First-principles data

With DFT-r2SCAN, we obtain for orthorhombic In2TiO5 (space group Pnma, no. 62) a bulk modulus of 183 GPa.
With DFT-r2SCAN, we obtain for trigonal La2Rh3PdIn2 (space group P3m1, no. 156) a bulk modulus of 79 GPa.
Calculations on La4Rh3Si (space group Pmm2) with DFT-r2SCAN yield a bulk modulus of 72 GPa.
With DFT-r2SCAN, we obtain for BaCa2(CO3)2F2 (space group Cmcm) a bulk modulus of 66 GPa.
Calculations on hexagonal Ni6HfGe4 (space group P-6m2, no. 187) with PET-OMat-S (machine-learned potential) yield a bulk modulus of 164 GPa.
With DFT-r2SCAN, we obtain for orthorhombic NbFeCo (space group Imma, no. 74) a bulk modulus of 182 GPa.
Calculations on tetragonal Mn2GaSi (space group P4/mmm, no. 123) with DFT-PBEsol yield a bulk modulus of 173 GPa.
Calculations on In3O3(PO4) (space group R3m) with DFT-r2SCAN yield a bulk modulus of 120 GPa.
Calculations on Ir3B2 (space group Imma) with DFT-r2SCAN yield a bulk modulus of 315 GPa.
Calculations on monoclinic Lu2TiO5 (space group C2/c, no. 15) with DFT-r2SCAN yield a bulk modulus of 163 GPa.
With r2SCAN+rVV10, we obtain for monoclinic BiSb3Te6 (space group P21/m, no. 11) a bulk modulus of 25 GPa. In the lab, Bi0.5Sb1.5Te3 (alloy, R-3m) shows a bulk modulus of 43.7 GPa (initial sample before powdering, 4 mass% excess Te, ultrasonic).
Calculations on tetragonal ordered MnSe0.2Te0.8 (space group I-4m2, no. 119) with DFT-HSE06 (remark: not the ground state) yield a bulk modulus of 43 GPa.
Calculations on cubic DyAu2In (space group Fm-3m, no. 225) with DFT-r2SCAN yield a bulk modulus of 104 GPa.
Calculations on tetragonal Y5Ru2Bi (space group I4/mcm, no. 140) with DFT-r2SCAN yield a bulk modulus of 60 GPa.
With DFT-r2SCAN, we obtain for Na3BP2O8 (space group C2/c) a bulk modulus of 59 GPa.
With revTPSS, we obtain for Cr3Si-type V3Ge a bulk modulus of 203 GPa. As measured, V3Ge (Pm-3n) has a bulk modulus of 169.2 GPa (298 K, adiabatic).